Calculated properties

optB88-vdW gives Li2PtSn (F-43m) a conventional cell volume (16 atoms) of 261.9 Å³.